Simulation summary

cadmium orthosilicate (space group Fddd)
functional: DFT (PBE)
unit cell volume (Z = 8): 730.2 Å³
volume per atom: 13.04 Å³

AgAuSn (space group R3m)
functional: DFT (PBEsol)
unit cell volume (hexagonal axes): 176.8 Å³
number of formula units Z: 3
volume per atom: 19.65 Å³

rock-salt InN (space group Fm-3m)
functional: DFT (PBEsol)
unit cell volume (Z = 4): 100.6 Å³

CuAu-ordered InGaSb$_{2}$ (space group P$\bar{4}$m2)
functional: PW91
unit cell volume: 131.3 Å³
number of formula units Z: 1
volume per atom: 32.82 Å³

lanthanum disilicide (space group I4/mmm)
functional: PET-OMat-S (machine-learned potential)
unit cell volume (Z = 2): 153.4 Å³
volume per atom: 25.57 Å³

C$_{10}$H$_{4}$Cl$_{2}$N$_{4}$S$_{4}$ (space group P2$_{1}$/c)
functional: PET-OMat-S+D3(BJ) (machine-learned potential)
unit cell volume (48 atoms): 665.2 Å³

ordered NiS$_{0.5}$Se$_{0.5}$ (space group P4mm)
functional: rev-vdW-DF2
unit cell volume (4 atoms): 67.87 Å³

Co$_{3}$Ni$_{5}$ (space group P4/mmm)
functional: DFT (PBEsol)
unit cell volume: 83.00 Å³
number of atoms in the cell: 8

NaAsSe2 (space group Pbca)
functional: SCAN
unit cell volume: 1683 Å³
number of atoms in the cell: 64

ordered YTe$_{0.5}$S$_{0.5}$ (space group R3m)
functional: DFT (r2SCAN)
unit cell volume (hexagonal axes): 300.1 Å³
number of atoms in the cell: 12
volume per atom: 25.00 Å³

MgIrB (space group P6$_{2}$22)
functional: DFT (r2SCAN)
unit cell volume: 232.7 Å³
number of atoms in the cell: 18

Li$_{2}$NiMnO$_{4}$ (space group P1)
functional: r²SCAN+U
unit cell volume: 135.5 Å³
number of formula units Z: 2
volume per atom: 8.470 Å³

SrPd$_{2}$Zn$_{3}$ (space group P6/mmm)
functional: DFT (r2SCAN)
unit cell volume: 109.9 Å³
number of atoms in the cell: 6

MgCd$_{2}$Zn$_{3}$O$_{6}$ (space group Pm)
functional: MACE-MPA-0 (machine-learned potential)
unit cell volume: 139.3 Å³
number of atoms in the cell: 12

TiRuNi$_{2}$ (space group P4/mmm)
functional: DFT (r2SCAN)
unit cell volume: 49.16 Å³
number of atoms in the cell: 4

ordered MoSe$_{0.5}$Te$_{1.5}$ (space group Pm)
functional: DFT-LDA
unit cell volume: 282.8 Å³
number of atoms in the cell: 12

orthorhombic barium plumbate
functional: MACE-MPA-0 (machine-learned potential)
unit cell volume: 328.4 Å³
number of formula units Z: 4

Pb$_{3}$ZnSSe$_{3}$ (space group Cm)
functional: HISS
unit cell volume: 453.1 Å³
number of atoms in the cell: 16
volume per atom: 28.32 Å³

Sr3CaS4 (space group P4/mmm)
functional: DFT (r2SCAN)
unit cell volume: 212.9 Å³
number of formula units Z: 1

Ti$_{4}$N$_{4}$SO (space group Cm)
functional: DFT-LDA
unit cell volume: 320.4 Å³
number of atoms in the cell: 20
volume per atom: 16.02 Å³

Mg$_{2}$Pd$_{3}$Sn (space group P$\bar{3}$m1)
functional: DFT (r2SCAN)
unit cell volume: 98.34 Å³
number of atoms in the cell: 6

SiH3F (space group Pnma)
functional: r²SCAN+D4
unit cell volume (20 atoms): 257.2 Å³
volume per atom: 12.86 Å³

Fe$_{2}$Co$_{3}$Pt$_{4}$ (space group C2/m)
functional: DFT (r2SCAN)
unit cell volume: 241.6 Å³
number of atoms in the cell: 18

MgSn4As5 (space group P3m1)
functional: r²SCAN+rVV10
unit cell volume (Z = 2): 613.2 Å³
volume per atom: 30.66 Å³

Ca$_{4}$GeSe$_{5}$ (space group I4)
functional: DFT (PBEsol)
unit cell volume: 496.8 Å³
number of formula units Z: 2
volume per atom: 24.84 Å³

TaN (space group P63mc)
functional: PET-OMat-S (machine-learned potential)
unit cell volume (Z = 2): 52.70 Å³

CaFeMnGe$_{2}$ (space group I$\bar{4}$m2)
functional: DFT (PBEsol)
unit cell volume (10 atoms): 162.1 Å³

fct iron platinum
functional: DFT (PBE)
unit cell volume (Z = 1): 27.99 Å³
volume per atom: 13.99 Å³

CdZn$_{2}$S$_{2}$Se (space group R3m)
functional: DFT (PBEsol)
unit cell volume (hexagonal axes, Z = 3): 395.4 Å³

LiCo$_{2}$Ni$_{5}$ (space group P4/mmm)
functional: DFT (r2SCAN)
unit cell volume (Z = 1): 84.72 Å³
volume per atom: 10.59 Å³

ZrCu4Sn (space group F-43m)
functional: MACE-MPA-0 (machine-learned potential)
unit cell volume: 359.3 Å³
number of atoms in the cell: 24

CoV (space group P4/mmm)
functional: DFT (r2SCAN)
unit cell volume (Z = 1): 22.82 Å³
volume per atom: 11.41 Å³